Computed values

When Ca2Pt7AlAs3 (I-4m2) is calculated with DFT-r2SCAN, the DOS at E_F with SOC is 0.30 per eV per atom.

When monoclinic NiMnFeS3 (No. 11) (at 300 kelvin) is calculated with r2SCAN+rVV10, the median MFP of heat-carrying phonons is 40 nm, the median group speed of heat-conducting phonon modes is 2.3 km s⁻¹ and the median phonon lifetime (heat-carrying modes) is 16 ps.

We ran DFT-HSE06 on tetragonal Pb2LiCuS2F2 (No. 115) and found that its calculated direct band gap is 2.052 eV.

When tetragonal Mg2Lu2Zr (No. 139) is calculated with DFT-r2SCAN, the density of states N(E) averaged over approximately E_F ± 0.2 eV is 0.663 states/eV per atom.

We ran DFT-r2SCAN on AgInTeSe (I212121) and found that its density ρ is 5.750 g cm⁻³, its average nearest-neighbour interatomic distance is 2.684 Å, its unit-cell edge length a is 6.288 Å, its lattice parameter b is 6.400 Å, its lattice parameter c is 12.32 Å and its mean Te–neighbor distance (4 nearest neighbors) is 2.790 Å.

We ran r2SCAN+rVV10 on Nb2O5 (P21/m) (at 300 K) and found that its frequency below which phonons contribute 50% of κ_L is 75 cm⁻¹ and its frequency below which phonons contribute 90% of κ_L is 307 cm⁻¹.

We ran HSEsol on monoclinic Ga4Al3In3P4Sb6 (No. 8) (under 3 GPa) and found that its calculated E_gap is 0.7 eV.

We ran r2SCAN with HSE06 band edges on the point defect V_N in monoclinic Hf3O3N2 (No. 8) (on the 2a site, fractional coordinates 0.82, 0, 0.06) (remark: further charges may be stable) and found that its (3+/2+) level relative to the valence band maximum is 1.63 eV, its (3+/2+) level's depth below the conduction band minimum is 2.91 eV, its (2+/+) level relative to the valence band maximum is 2.39 eV, its (2+/+) level's depth below the conduction band minimum is 2.16 eV, its (+/0) level relative to the valence band maximum is 3.81 eV and its donor ionization energy (+/0) is 0.74 eV.

When Mn2Au2O5 (P2/m) is calculated with r2SCAN+U, the density ρ is 8.97 g cm⁻³, the E_hull (compound itself excluded from the hull) is 37 meV atom⁻¹ and the density of states at the Fermi level is 0.21 per eV per atom.

We ran r2SCAN+rVV10 on rhombohedral ScIn2Se4 (No. 166) and found that its DOS-weighted average of E − E_F over occupied Se 4p states is -4.29 eV.

We ran rSCAN on tetragonal Ta2Ga (No. 139) (remark: doubtful: it includes the strain energy of another functional's geometry) and found that its enthalpy of formation is -0.2 eV atom⁻¹.

When rhombohedral Li3Mg5PbBi3 (No. 160) is calculated with r2SCAN+rVV10, the E(VB) − E(VB−1) is 0.00 eV.